First-principles data

formula	symmetry	system	method	remark	result
C4H12N6O3	P-1	-	r²SCAN+rVV10	-	electron density of states mass 13 m_e; effective density of conduction states at 300 K 1.2e+21 per cm³; distance to the next conduction band 0.00 eV; hole mass 5.1 m_e; hole density of states mass 4.9 m_e; effective density of valence states at 300 K 2.7e+20 per cm³
PbZrO3(011) on a Mg3Nb6O11(10-10) substrate	-	-	r²SCAN+rVV10 with HSE06 band edges	-	valence offset (film less substrate) -2.47 eV; conduction offset (film less substrate) -0.12 eV
Ge(110) covered by Eu	-	-	r2SCAN	-	interface energy -2.02 J/m²
TaMn2Pt3	P4/mmm	-	r²SCAN+SOC	-	orbital moments (spins along [110], Ta) -0.008 μB
BaMn2Sb2	I4/mmm	+3% uniaxial strain along [100]	PBEsol	not the ground state	volume 24.9 Å³/atom
CaCdBa2Se4	P2/m, monoclinic	-	PBEsol	-	volume 29.0 Å³/atom
GaAu3Mg4	P4/mmm, tetragonal	(110) face, 9.3 Å thick layer	LDA	-	work function 4.23 eV
TaVMn2Ir2Al2	P-4m2	-	r2SCAN	-	interband ε2 (0.5 eV) 0.55; interband ε2 (0.75 eV) 0.77; interband ε2 (1 eV) 2.5; interband ε2 (1.25 eV) 8.5; interband ε2 (1.5 eV) 18; interband ε2 (2 eV) 37
GaRh6Mn	P4/mmm, tetragonal	-	r2SCAN	-	electrons per atom (filled shells, Mn 3d) 5.5; band centre from the Fermi level (filled shells, Mn 3d) -2.80 eV; electrons per atom (filled shells, Rh 4d) 8.3; band centre from the Fermi level (filled shells, Rh 4d) -2.75 eV; electrons per atom (filled shells, Ga 4s) 1.1; band centre from the Fermi level (filled shells, Ga 4s) -7.62 eV
ordered AlP0.8As0.2	Imm2, orthorhombic	-	PET-OMat-S+D3(BJ) (machine-learned potential)	-	shear modulus (Hill average) 44.83 GPa; Young's modulus (Hill average) 114.3 GPa; Poisson's ratio (Hill average) 0.275; Vickers hardness (empirical estimate) 6.769 GPa; longitudinal speed of sound in a polycrystal 7.349 km/s; transverse speed of sound in a polycrystal 4.094 km/s
IrBiTe	P213	-	r2SCAN	-	shear modulus (Hill average) 74.71 GPa; Young's modulus (Hill average) 185.7 GPa; elastic constant C11 242.4 GPa; elastic constant C12 59.10 GPa; elastic constant C44 65.15 GPa
Fr2PdF4	P4/mmm	-	r2SCAN	-	volume 26.2 Å³/atom
Sr2Au5Sn3	Ibam	-	r2SCAN	-	nearest neighbours (Au–Sn) 2.65 Å; nearest neighbours (Sr–Au) 3.36 Å
RbMgH2F	P4/mmm	neutral H interstitial, 40-atom cell, from the pure elements	PBEsol	-	formation energy 2.32 eV
Pr(HPO3)(H2PO2)·2H2O	P2_12_12_1, orthorhombic	-	r²SCAN+rVV10	-	mean electron effective mass 1.90 m_e
PbAg2GeS4	Ama2, orthorhombic	-	r2SCAN	-	electron Frohlich coupling 1.81; electron polaron binding 35 meV; electron polaron mass 0.69 m_e; hole Frohlich coupling 2.47; hole polaron binding 48 meV; hole polaron mass 1.5 m_e